DFT results

| formula | space group | functional | energy distance from the lowest conduction band to the next [eV] | hole effective mass [mₑ] | valence-band density-of-states effective mass [mₑ] | effective density of states in the valence band at 300 K [cm^-3] |
|---|---|---|---|---|---|---|
| HoOCl | P4/nmm | DFT (r2SCAN) | 0.00 | 1.6 | 4.2 | 2.2e+20 |
| beta-Dy2B4O9 | - | DFT (r2SCAN) | 0.11 | 6.6 | 8.2 | 5.9e+20 |